First-principles data

When Mn2Hg2STe3 (#160) is calculated with PBEsol, the unit cell volume (hexagonal axes) is 717.4 Å³ and the number of atoms in the cell is 24. We ran AM05 on Mg3SeTe2 (#164) and found that its unit cell volume is 146.6 Å³ and its number of formula units Z is 1. We ran PBE+D3 on Al3PAs2 (#44) and found that its unit cell volume (Z = 2) is 269.5 Å³ and its volume per atom is 22.46 Å³. When CsVCl6 (#216) is calculated with r²SCAN, the unit cell volume (32 atoms) is 1054 Å³. When Sc2NiIn (#123) is calculated with AM05, the unit cell volume (Z = 1) is 74.04 Å³. When HfTiGe2O8 (#82) is calculated with MACE-MPA-0 (machine-learned potential), the unit cell volume is 243.5 Å³, the number of formula units Z is 2 and the volume per atom is 10.15 Å³. We ran r²SCAN on CuMn2O4 (I41/amd) and found that its unit cell volume (28 atoms) is 286.7 Å³. When Sc2SnO2 (I4/mmm) is calculated with r2SCAN+rVV10, the unit cell volume is 168.8 Å³, the number of formula units Z is 2 and the volume per atom is 16.88 Å³. We ran HSE06 on PtPd2 (P-3m1) and found that its unit cell volume (Z = 1) is 44.73 Å³ and its volume per atom is 14.91 Å³. When Y5CuIn4 (#123) is calculated with r²SCAN, the unit cell volume (Z = 1) is 253.2 Å³ and the volume per atom is 25.32 Å³. We ran r²SCAN on MgZnSnO4 (P4122) and found that its unit cell volume is 320.6 Å³ and its number of formula units Z is 4. When Zn2AgBiO4 (#26) is calculated with MACE-MPA-0 (machine-learned potential), the unit cell volume is 226.7 Å³ and the number of formula units Z is 2. When CsSc12Te15 (P-62m) is calculated with r2SCAN+rVV10, the unit cell volume is 871.1 Å³, the number of atoms in the cell is 28 and the volume per atom is 31.11 Å³. We ran r2SCAN+D3(BJ) on Mg5S4Te (#119) and found that its unit cell volume is 484.4 Å³, its number of atoms in the cell is 20 and its volume per atom is 24.22 Å³. When Cd2Zn5Te7 (#160) is calculated with PBEsol, the unit cell volume (hexagonal axes) is 1244 Å³ and the number of formula units Z is 3. When CaHfO3 (#161) is calculated with HSE06, the unit cell volume (hexagonal axes, Z = 6) is 391.2 Å³.